Calculated properties

r²SCAN with HSE06 band edges gives F at the O position (F_O) in calcium niobium oxide Ca4Nb2O9 (space group P2_1/c, no. 14) (4e (0.17, 0.17, 0.55)) (remark: further charges may be stable) an unpaired electron count at charge +1 of 0.00 and an unpaired electron count at charge 0 of 1.
r²SCAN with HSE06 band edges gives interstitial Sr in SrBe3O4 (space group P-62c) an unpaired electron count at charge +2 of 0.00, an unpaired electron count at charge +1 of 1 and an unpaired electron count at charge 0 of 0.00.
r²SCAN with HSE06 band edges gives Cu in an interstitial position (Cu_i) in AgPO3 (space group P2_1/c, no. 14) (remark: further charges may be stable) an unpaired electron count at charge +1 of 0.00 and an unpaired electron count at charge 0 of 1.
r²SCAN+rVV10 with HSE06 band edges predicts that S on O's site in C20H14O2 (space group P-1) has an unpaired electron count at charge +1 of 1 and an unpaired electron count at charge 0 of 0.00.
r²SCAN with HSE06 band edges gives Nb at the Ti position (Nb_Ti) in lead zirconium titanium oxide Pb3ZrTi2O9 (space group Cm, no. 8) (2a (0.31, 0, 0.82)) (remark: further charges may be stable) an unpaired electron count at charge +1 of 0.00 and an unpaired electron count at charge 0 of 1.
r²SCAN with HSE06 band edges gives F on O's site in K7BaY2B15O30 (space group R32) (site 18f at 0.04 0.15 0.63) an unpaired electron count at charge +1 of 0.00, an unpaired electron count at charge 0 of 1 and an unpaired electron count at charge -1 of 0.00.
r²SCAN with HSE06 band edges predicts that N at the O position (N_O) in ilmenite-type ZnTiO3 (remark: further charges may be stable) has an unpaired electron count at charge +3 of 0.00, an unpaired electron count at charge 0 of 1 and an unpaired electron count at charge -1 of 0.00.
r²SCAN with HSE06 band edges predicts that a P-site vacancy (V_P) in copper phosphide Cu2P7 (space group C2/m, no. 12) (Wyckoff 8j, x = 0.02, y = 0.25, z = 0.58) (remark: further charges may be stable) has an unpaired electron count at charge 0 of 1 and an unpaired electron count at charge -1 of 0.00.
r²SCAN with HSE06 band edges gives an O interstitial (O_i) in Na2BeB2O5 (space group C2/c, no. 15) an unpaired electron count at charge +1 of 1, an unpaired electron count at charge 0 of 0.00, an unpaired electron count at charge -1 of 1 and an unpaired electron count at charge -2 of 0.00.
r²SCAN with HSE06 band edges gives As at the Se position (As_Se) in silver scandium selenide AgScSe2 (space group P-3m1, no. 164) an unpaired electron count at charge 0 of 1 and an unpaired electron count at charge -1 of 0.00.
r²SCAN with HSE06 band edges predicts that Si on V's site in Ca2BiVO6 (space group Cmc21) (remark: further charges may be stable) has an unpaired electron count at charge 0 of 1 and an unpaired electron count at charge -1 of 0.00.
r²SCAN with HSE06 band edges gives S at the F position (S_F) in titanite-type CaAlSiO4F (remark: further charges may be stable) an unpaired electron count at charge +3 of 0.00, an unpaired electron count at charge +1 of 0.00, an unpaired electron count at charge 0 of 1 and an unpaired electron count at charge -1 of 0.00.